crystal; functional; result
Nb2Se3(10-1) (P21/m) grown on RuP2(010) (Pnnm); r²SCAN+rVV10; "closest atomic contact across the interface 2.35 Å; interface dipole Δ -0.34 eV"
CaI2(0001) (P-3m1) grown on SrBi2Ta2O9(100) (Cmc21); r²SCAN+rVV10; closest atomic contact across the interface 2.34 Å
YNi2(111) (Fd-3m) grown on BP(110) (F-43m); r²SCAN+rVV10; "closest atomic contact across the interface 1.99 Å; interface dipole Δ -1.71 eV"
ScGe2(001) (Cmcm) grown on K2PdCl4(111) (P4/mmm); r²SCAN+rVV10; "closest atomic contact across the interface 2.35 Å; interface dipole Δ -1.79 eV"
GaPO4(0001) (P3121) grown on KNO3(11-20) (R3m); r²SCAN+rVV10; closest atomic contact across the interface 1.86 Å
SiO2(110) (I-42d) grown on Ge4As2Te7(0001) (R-3m); r²SCAN+rVV10; closest atomic contact across the interface 2.36 Å
MoSi2(001) (I4/mmm) grown on LiCl(100) (Fm-3m); r²SCAN+rVV10; "closest atomic contact across the interface 3.14 Å; interface dipole Δ 0.235 eV"
In(101) (I4/mmm) grown on AgInS2(101) (I-42d); r²SCAN+rVV10; "closest atomic contact across the interface 2.64 Å; interface dipole Δ -1.16 eV"